DFT results

half-Heusler BiNiSc, Sb substitutional on Bi, at the chemical potential limit most favorable to the defect
functional: r²SCAN with HSE06 band edges
defect formation energy ΔH_D,q (q = 0, E_F = E_V): -0.03 eV